HSE06 hybrid DFT gives the (Vac$_\text{O}$ + Vac$_\text{O}$) complex in sinoite (Si$_{2}$N$_{2}$O) a transition level above valence band (+2/0) of 1.29 eV, a transition level below conduction band (+2/0) of 5.32 eV, a transition level above valence band (0/-1) of 5.21 eV, a transition level below conduction band (0/-1) of 1.39 eV, a transition level above valence band (-1/-2) of 5.92 eV and a transition level below conduction band (-1/-2) of 0.68 eV. r²SCAN+rVV10 with HSE06 band edges gives a Se$_\text{Mo}$ center in Mo$_{2}$Se$_{3}$S (P3m1) (Wyck. 1b, frac. coords. 1/3 2/3 0.49) a transition level above valence band (0/-1) of 0.76 eV and a transition level below conduction band (0/-1) of 0.45 eV. HSE06 hybrid DFT predicts that Sb on Sn's site in In2SnO5 (Cmcm) has a transition level above valence band (+1/0) of 2.89 eV and a transition level below conduction band (+1/0) of 0.03 eV. HSE06 hybrid DFT gives a Sn$_\text{In}$ center in cubic In$_{2}$O$_{3}$ (8a (0, 0, 0)) (remark: further charges may be stable) a transition level above valence band (+1/0) of 2.57 eV and a transition level below conduction band (+1/0) of 0.03 eV.